Computed values

| Formula | Symmetry | System | Functional | Theoretical lowest direct gap minus fundamental gap (SOC included) [eV] |
|---|---|---|---|---|
| cubic ThIrSb | F-43m, no. 216 | gap: HSE06, wavelength: 589, thickness: 500 | HSE06 (with PBE's spin-orbit coupling added) | 0.00 |